Simulation summary

| Crystal | Space group | Theory | Remark | Result |
|---|---|---|---|---|
| Pr2Ni2In | P4/mbm, No. 127 | r2SCAN | - | conventional cell volume (10 atoms) 219.3 Å³; volume per atom 21.93 Å³ |
| PdCrSbO6 | P42nm, No. 102 | r2SCAN+U | - | conventional cell volume 193.1 Å³; number of atoms in the cell 18; volume per atom 10.73 Å³ |
| Cd2Zn2S3Te | R3m, No. 160 | SG4 | - | conventional cell volume (hexagonal axes) 573.0 Å³; number of formula units Z 3; volume per atom 23.88 Å³ |
| HfVP | P-62m | r2SCAN | doubtful | conventional cell volume 135.7 Å³; number of formula units Z 3 |
| Cs3FCl2 | P-3m1, No. 164 | HSE06 | - | conventional cell volume 225.7 Å³; number of formula units Z 1; volume per atom 37.62 Å³ |
| NiFe2O4 | P-1, No. 2 | r2SCAN+U | - | conventional cell volume (Z = 3) 219.0 Å³ |
| Mg6Ir2Rh | P-3m1, No. 164 | PET-OMAD-S (machine-learned potential) | - | conventional cell volume (9 atoms) 146.4 Å³ |
| In3GaP4 | R3m | GFN1-xTB (tight binding) | - | conventional cell volume (hexagonal axes) 607.6 Å³; number of atoms in the cell 24 |
| V2WMoSi8 | Cmm2, No. 35 | PBEsol | - | conventional cell volume 311.0 Å³; number of formula units Z 2 |
| HgCuAs | P4/nmm, No. 129 | vdW-DF-C09 | - | conventional cell volume (Z = 2) 106.8 Å³ |
| Y2Ti2SiGe | Imma, No. 74 | r2SCAN+SOC | - | conventional cell volume 499.0 Å³; number of atoms in the cell 24; volume per atom 20.79 Å³ |
| half-Heusler YNiSb | - | HSEsol | - | conventional cell volume (12 atoms) 244.8 Å³ |
| PtNO2F6 | Cmmm, No. 65 | rVV10 | - | conventional cell volume (Z = 2) 258.9 Å³ |
| NaLaHfPbO6 | F-43m, No. 216 | PBE | - | conventional cell volume 579.9 Å³; number of formula units Z 4; volume per atom 14.50 Å³ |
| fcc Co | - | WC | - | conventional cell volume 41.93 Å³; number of atoms in the cell 4 |
| FeHfO3 | R-3, No. 148 | PBE | - | conventional cell volume (hexagonal axes) 356.4 Å³; number of atoms in the cell 30 |